Within r2SCAN, TiCr$_2$NiO$_6$ (R3) is found to have a cell volume V (hexagonal axes, 30 atoms) of 294.5 Å³ and a volume per atom of 9.815 Å³. PdRhMgH$_5$ (P4mm) was studied in r2SCAN, where its cell volume V equals 74.24 Å³, its number of formula units Z equals 1 and its volume per atom equals 9.280 Å³. SnZn$_2$GeO$_6$ (R3) was studied in rigid-ion Morse (force field), where its cell volume V (hexagonal axes) equals 306.4 Å³ and its number of formula units Z equals 3. Within r²SCAN+rVV10, WCu4 (I4/m) is found to have a cell volume V of 122.6 Å³, a number of atoms in the cell of 10 and a volume per atom of 12.26 Å³. CaK$_2$C$_2$O$_6$ (R$\bar{3}$m) was studied in MACE-MPA-0 (machine-learned potential), where its cell volume V (hexagonal axes) equals 483.4 Å³ and its number of atoms in the cell equals 33. Within PBEsol, Ru$_3$W (Pm$\bar{3}$m) is found to have a cell volume V (4 atoms) of 55.62 Å³ and a volume per atom of 13.91 Å³. Within rev-vdW-DF2, Mn2P2S3Se3 (Cm) is found to have a cell volume V of 432.2 Å³ and a number of formula units Z of 2. SrPbF4 (P4/nmm) was studied in r²SCAN+D3(BJ), where its cell volume V equals 190.8 Å³ and its number of formula units Z equals 2. Within LDA, Ni$_2$HfAs$_2$ (P$\bar{3}$m1) is found to have a cell volume V of 75.97 Å³ and a number of formula units Z of 1. Within PBE, ordered Sn$_{0.75}$Ge$_{0.25}$F$_2$ (C2) is found to have a cell volume V of 471.9 Å³ and a number of atoms in the cell of 24. Within PBEsol, ordered Ga$_{0.5}$Al$_{0.5}$ (Pm$\bar{3}$m) is found to have a cell volume V of 34.70 Å³, a number of atoms in the cell of 2 and a volume per atom of 17.35 Å³. Hf$_2$BaSrO$_6$ (P4/mmm) was studied in PBEsol, where its cell volume V equals 141.3 Å³ and its number of formula units Z equals 1.